Simulation summary

We ran HSE06 + spin-orbit coupling on orthorhombic diindium triselenide (Imm2, no. 44) and found that its intrinsic thermopower at 600 K is -640 μV/K and its intrinsic thermopower at 900 K is -433 μV/K.
We ran r2SCAN + spin-orbit coupling on Pt4SeS3 (P-4m2) (remark: The undoped crystal's own electrons and holes change the coefficient by 10 μV/K or more up to 10¹⁸ per cm³ at 600 K and up to 10¹⁹ at 900 K, and the second set's often at heavier doping and lower temperature too. Those values hang on the gap, and on giving electrons and holes the same relaxation time. r2SCAN usually makes a gap too narrow. HSE06 gives these bands a gap of 1.44 eV) and found that its intrinsic thermopower at 300 K is 214 μV/K, its intrinsic thermopower at 600 K is 61 μV/K and its intrinsic thermopower at 900 K is 13 μV/K.
When monoclinic ordered Cd$_{0.5}$Zn$_{0.5}$Te$_{0.5}$Se$_{0.5}$ (Cc, no. 9) is calculated with HSE06 + spin-orbit coupling, the intrinsic thermopower at 900 K is -623 μV/K.
When monoclinic AgBi$_{2}$S$_{3}$Cl (P2$_{1}$/m, no. 11) is calculated with HSE06 + spin-orbit coupling, the undoped Seebeck coefficient along the best-conducting direction at 600 K is -377 μV/K, the undoped Seebeck coefficient along the best-conducting direction at 900 K is -199 μV/K, the intrinsic thermopower along the second most conductive direction at 600 K is 307 μV/K, the intrinsic thermopower along the second most conductive direction at 900 K is 342 μV/K, the Seebeck coefficient α without doping (third most conductive axis, T = 600 K) is 357 μV/K and the Seebeck coefficient α without doping (third most conductive axis, T = 900 K) is 420 μV/K.
When monoclinic Sr$_{2}$ZnSbP (P2$_{1}$/m, no. 11) is calculated with r2SCAN + spin-orbit coupling (remark: The undoped crystal's own electrons and holes change the coefficient by 10 μV/K or more up to 10¹⁸ per cm³ at 900 K, and the second set's often at heavier doping and lower temperature too. Those values hang on the gap, and on giving electrons and holes the same relaxation time. r2SCAN usually makes a gap too narrow. HSE06 gives these bands a gap of 0.97 eV), the undoped Seebeck coefficient along the best-conducting direction at 600 K is 417 μV/K and the undoped Seebeck coefficient along the best-conducting direction at 900 K is 280 μV/K.
We ran HSE06 + spin-orbit coupling on orthorhombic Bi$_{3}$ScO$_{7}$ (C222$_{1}$, no. 20) and found that its intrinsic thermopower at 300 K is -157 μV/K, its intrinsic thermopower at 600 K is -90 μV/K and its intrinsic thermopower at 900 K is -54 μV/K.
When Ba2SnSbP (P21/m) is calculated with r2SCAN + spin-orbit coupling (remark: The undoped crystal's own electrons and holes change the coefficient by 10 μV/K or more up to 10¹⁹ per cm³ at 300 K, up to 10²⁰ at 600 K and up to 10²⁰ at 900 K, and the second set's often at heavier doping and lower temperature too. Those values, of which some even have their sign reversed, hang on the gap, and on giving electrons and holes the same relaxation time. r2SCAN usually makes a gap too narrow. HSE06 gives these bands a gap of 0.23 eV), the intrinsic thermopower at 300 K is -107 μV/K, the intrinsic thermopower at 600 K is -86 μV/K and the intrinsic thermopower at 900 K is -86 μV/K.
When Na3NpO4(OH)2 (Fdd2) is calculated with r2SCAN + spin-orbit coupling (remark: The undoped crystal's own electrons and holes change the coefficient by 10 μV/K or more up to 10¹⁸ per cm³ at 900 K, and the second set's often at heavier doping and lower temperature too. Those values hang on the gap, and on giving electrons and holes the same relaxation time. r2SCAN usually makes a gap too narrow. HSE06 gives these bands a gap of 3.14 eV; The holes are so heavy that they may hop rather than move in bands, which the calculation assumes), the intrinsic thermopower at 900 K is 784 μV/K.
We ran HSE06 + spin-orbit coupling on tetragonal RbInTe$_{2}$ (I4/mcm, no. 140) and found that its intrinsic thermopower at 900 K is -511 μV/K.
When AgIn2AsS2 (I-4m2) is calculated with r2SCAN + spin-orbit coupling (remark: The undoped crystal's own electrons and holes change the coefficient by 10 μV/K or more up to 10¹⁹ per cm³ at 600 K and up to 10²⁰ at 900 K, and the second set's often at heavier doping and lower temperature too. Those values, of which some even have their sign reversed, hang on the gap, and on giving electrons and holes the same relaxation time. r2SCAN usually makes a gap too narrow. HSE06 gives these bands a gap of 0.77 eV), the intrinsic Seebeck coefficient along the a axis at 300 K is -334 μV/K, the intrinsic Seebeck coefficient along the a axis at 600 K is -160 μV/K, the intrinsic Seebeck coefficient along the a axis at 900 K is -108 μV/K, the undoped c-axis Seebeck coefficient at 300 K is -338 μV/K, the undoped c-axis Seebeck coefficient at 600 K is -174 μV/K and the undoped c-axis Seebeck coefficient at 900 K is -135 μV/K.
When rhombohedral thallium indium sulfide (R-3m, no. 166) is calculated with r2SCAN + spin-orbit coupling (remark: The undoped crystal's own electrons and holes change the coefficient by 10 μV/K or more up to 10¹⁸ per cm³ at 900 K, and the second set's often at heavier doping and lower temperature too. Those values hang on the gap, and on giving electrons and holes the same relaxation time. r2SCAN usually makes a gap too narrow. HSE06 gives these bands a gap of 1.21 eV), the intrinsic thermopower at 600 K is -160 μV/K and the intrinsic thermopower at 900 K is -121 μV/K.
When orthorhombic PbZrS$_{3}$ (Pnma, no. 62) is calculated with r2SCAN + spin-orbit coupling, the intrinsic Seebeck coefficient along the a axis at 900 K is 92 μV/K and the S$_{b}$ (undoped, 900 K) is -362 μV/K.